Calculated properties

Q: What does r²SCAN give for GeNb3S6 (space group P6_3/mcm, hexagonal)?
A: The mean atoms-in-molecules (AIM) basin volume for Ge is 17.2 Å3, the mean atoms-in-molecules (AIM) basin volume for Nb is 13.1 Å3 and the mean atoms-in-molecules (AIM) basin volume for S is 23.6 Å3.

Task: estimate the r²SCAN result for HfZrTiPd4As4 (space group Pm, monoclinic).
Answer: mean atoms-in-molecules (AIM) basin volume for Hf 13.6 Å3, mean atoms-in-molecules (AIM) basin volume for Zr 13.9 Å3, mean atoms-in-molecules (AIM) basin volume for Ti 11.0 Å3, mean atoms-in-molecules (AIM) basin volume for Pd 18.2 Å3 and mean atoms-in-molecules (AIM) basin volume for As 20.9 Å3

Q: What does r²SCAN+rVV10 give for Ag5In2Cl12 (space group C2/m)?
A: The mean atoms-in-molecules (AIM) basin volume for Ag is 18.9 Å3, the mean atoms-in-molecules (AIM) basin volume for In is 13.6 Å3 and the mean atoms-in-molecules (AIM) basin volume for Cl is 27.3 Å3.

Task: estimate the r²SCAN result for Cr2Rh3Pt3 (space group Pmmm, orthorhombic).
Answer: mean atoms-in-molecules (AIM) basin volume for Cr 9.5 Å3, mean atoms-in-molecules (AIM) basin volume for Rh 14.6 Å3 and mean atoms-in-molecules (AIM) basin volume for Pt 16.9 Å3

Task: estimate the r²SCAN+U result for Cs2LiCeI6 (space group Fm-3m).
Answer: mean atoms-in-molecules (AIM) basin volume for Cs 45.0 Å3, mean atoms-in-molecules (AIM) basin volume for Li 4.3 Å3, mean atoms-in-molecules (AIM) basin volume for Ce 21.9 Å3 and mean atoms-in-molecules (AIM) basin volume for I 55.6 Å3

Task: estimate the r²SCAN result for LaScIr (space group Pnma, orthorhombic).
Answer: mean atoms-in-molecules (AIM) basin volume for La 23.6 Å3, mean atoms-in-molecules (AIM) basin volume for Sc 12.3 Å3 and mean atoms-in-molecules (AIM) basin volume for Ir 35.0 Å3

Task: estimate the r²SCAN result for Rb2MnIr3O12 (space group R-3m, rhombohedral).
Answer: mean atoms-in-molecules (AIM) basin volume for Rb 27.2 Å3, mean atoms-in-molecules (AIM) basin volume for Mn 6.5 Å3, mean atoms-in-molecules (AIM) basin volume for Ir 10.5 Å3 and mean atoms-in-molecules (AIM) basin volume for O 13.1 Å3

Task: estimate the r²SCAN result for TiIrPdAl (space group F-43m, cubic).
Answer: mean atoms-in-molecules (AIM) basin volume for Ti 9.0 Å3, mean atoms-in-molecules (AIM) basin volume for Ir 24.8 Å3, mean atoms-in-molecules (AIM) basin volume for Pd 18.6 Å3 and mean atoms-in-molecules (AIM) basin volume for Al 6.1 Å3